{"formula": "Mn2(SO4)3", "sg": "R-3", "xc": "r²SCAN+U", "shear elastic modulus [GPa]": 34.0, "E-modulus [GPa]": 81.1, "Poisson's ratio (μ)": 0.19, "crystal density [g/cm^3]": 3.03, "bulk modulus of elasticity [GPa]": 43.9, "universal elastic anisotropy (A_U)": 0.29, "lab value": "density 3.24 g/cm³ (hexagonal)"}
{"formula": "Ru2MnAl", "sg": "P4/mmm", "xc": "r2SCAN meta-GGA", "shear elastic modulus [GPa]": 132, "E-modulus [GPa]": 329, "Poisson's ratio (μ)": 0.25, "crystal density [g/cm^3]": 8.93, "bulk modulus of elasticity [GPa]": 217, "universal elastic anisotropy (A_U)": 0.29}
{"formula": "orthorhombic Pt3Si", "xc": "r2SCAN meta-GGA", "shear elastic modulus [GPa]": 49, "E-modulus [GPa]": 136}
{"formula": "CsErCdTe3", "sg": "Cmcm", "xc": "r²SCAN+rVV10", "shear elastic modulus [GPa]": 15, "E-modulus [GPa]": 37}
{"formula": "AgPb2Zn2GaW2O12", "sg": "Ibca, #73", "xc": "r²SCAN+U", "shear elastic modulus [GPa]": 49, "E-modulus [GPa]": 129}
{"formula": "AgTaF6", "sg": "R-3", "xc": "r2SCAN meta-GGA", "shear elastic modulus [GPa]": 5.3, "E-modulus [GPa]": 13.6, "Poisson's ratio (μ)": 0.29, "crystal density [g/cm^3]": 5.16, "bulk modulus of elasticity [GPa]": 10.5, "universal elastic anisotropy (A_U)": 9.4}
{"formula": "In2SiSe", "sg": "I-42d, #122", "xc": "r2SCAN meta-GGA", "shear elastic modulus [GPa]": 23, "E-modulus [GPa]": 61}
{"formula": "eta-Nb3Fe3N", "xc": "r2SCAN meta-GGA", "shear elastic modulus [GPa]": 117, "E-modulus [GPa]": 297}
{"formula": "inverse perovskite Ba3PbO", "xc": "r²SCAN+rVV10", "shear elastic modulus [GPa]": 28.5, "E-modulus [GPa]": 69.4, "Poisson's ratio (μ)": 0.22, "crystal density [g/cm^3]": 6.50, "bulk modulus of elasticity [GPa]": 41.0, "universal elastic anisotropy (A_U)": 0.01}
{"formula": "Ti4Co3Ni", "sg": "R-3m", "xc": "r2SCAN meta-GGA", "shear elastic modulus [GPa]": 75.1, "E-modulus [GPa]": 195, "Poisson's ratio (μ)": 0.30, "crystal density [g/cm^3]": 6.62, "bulk modulus of elasticity [GPa]": 159, "universal elastic anisotropy (A_U)": 0.18}
{"formula": "Cs2SnSeS2", "sg": "C2/m", "xc": "r²SCAN+rVV10", "shear elastic modulus [GPa]": 6.7, "E-modulus [GPa]": 17.7, "Poisson's ratio (μ)": 0.32, "crystal density [g/cm^3]": 3.98, "bulk modulus of elasticity [GPa]": 15.9, "universal elastic anisotropy (A_U)": 3.9}
{"formula": "Ba3Cu2Al7", "sg": "R-3m, #166", "xc": "r2SCAN meta-GGA", "shear elastic modulus [GPa]": 33.0, "E-modulus [GPa]": 82.1, "Poisson's ratio (μ)": 0.24, "crystal density [g/cm^3]": 4.47, "bulk modulus of elasticity [GPa]": 53.5, "universal elastic anisotropy (A_U)": 0.23}